Computed values

Be2SiO4 (I-42d, tetragonal) (temperature: 1000) was studied in DFT-r2SCAN, where its largest eigenvalue of κ_lat (r2SCAN, phonon BTE, T = 1000 K) equals 18.89 W m-1 K-1, its isotope-pure κ_ph at T = 1000 K, averaged over directions (BTE, r2SCAN) equals 18.72 W m-1 K-1, its Γ_4ph/Γ_total of heat-carrying phonons at 1000 K (r2SCAN, BTE) equals 8.7 %, its phonon MFP at 50% of cumulative κ_L at 1000 K from the Boltzmann transport equation with r2SCAN equals 20.1 nm, its r2SCAN phonon thermal conductivity in the a direction at 1000 K from Boltzmann transport theory equals 18.89 W m-1 K-1 and its κ_L along b at 1000 K (r2SCAN, phonon BTE) equals 18.89 W m-1 K-1.